Computed values

Task: estimate the r²SCAN+rVV10 result for InGaSb<sub>2</sub>(100) [zincblende (110)] covered by Ti<sub>3</sub>B<sub>4</sub>(001).
Answer: shortest interatomic distance across the interface 2.47 Å and interfacial dipole shift -0.57 eV

Q: What does r²SCAN+rVV10 give for cubic carbon(110) covered by trigonal silicon nitride (10-10)?
A: The shortest interatomic distance across the interface is 1.43 Å.

Task: estimate the r²SCAN+rVV10 result for PZT 50/50 (110) [perovskite (100)] covered by cobalt monoboride (210).
Answer: shortest interatomic distance across the interface 1.96 Å and interfacial dipole shift 1.33 eV

Q: What does r²SCAN+rVV10 give for bismuth phosphate (10-10) covered by tin telluride (110)?
A: The shortest interatomic distance across the interface is 2.16 Å.

Q: What does r²SCAN+rVV10 give for Pm-3m LaPd3(111) on P-3m1 CaO2H2(0001)?
A: The shortest interatomic distance across the interface is 2.13 Å and the interfacial dipole shift is 2.25 eV.

Q: What does r²SCAN+rVV10 give for P-3m1 ZrTe2(0001) on I-42d ZnSiAs2(110)?
A: The shortest interatomic distance across the interface is 3.55 Å and the interfacial dipole shift is 0.04 eV.

Q: What does r²SCAN+rVV10 give for cuprous oxide (111) covered by diyttrium carbide (0001)?
A: The shortest interatomic distance across the interface is 2.17 Å and the interfacial dipole shift is -0.11 eV.

Task: estimate the r²SCAN+rVV10 result for aluminum phosphide (110) covered by BiAlO<sub>3</sub>(11-20).
Answer: shortest interatomic distance across the interface 1.74 Å

Task: estimate the r²SCAN+rVV10 result for tellurium(10-10) covered by yttrium monoselenide (100).
Answer: shortest interatomic distance across the interface 2.93 Å and interfacial dipole shift -1.68 eV

Q: What does r²SCAN+rVV10 give for barium orthostannate (001) covered by BaMoO<sub>3</sub>(100)?
A: The shortest interatomic distance across the interface is 2.06 Å and the interfacial dipole shift is 2.23 eV.

Task: estimate the r²SCAN+rVV10 result for potassium telluride (111) covered by nickel disilicide (111).
Answer: shortest interatomic distance across the interface 2.68 Å and interfacial dipole shift 2.12 eV

Q: What does r²SCAN+rVV10 give for lithium sulfide (111) covered by zirconium ditelluride (0001)?
A: The shortest interatomic distance across the interface is 3.41 Å and the interfacial dipole shift is 0.48 eV.

Task: estimate the r²SCAN+rVV10 result for FeAl<sub>6</sub>(001) covered by tantalum phosphide (001).
Answer: shortest interatomic distance across the interface 2.61 Å and ΔΦ (TaP relative to FeAl<sub>6</sub>) 0.0879 eV

Task: estimate the r²SCAN+rVV10 result for P-3m1 TiTe2(0001) on P63mc GaN(0001)A.
Answer: shortest interatomic distance across the interface 1.93 Å and interfacial dipole shift 0.241 eV

Task: estimate the r²SCAN+rVV10 result for zinc metasilicate (010) covered by dihafnium sulfide (0001).
Answer: shortest interatomic distance across the interface 2.10 Å and interfacial dipole shift 0.63 eV

Q: What does r²SCAN+rVV10 give for monoclinic alumina(100) covered by discandium carbide (0001)?
A: The shortest interatomic distance across the interface is 2.27 Å and the interfacial dipole shift is 1.71 eV.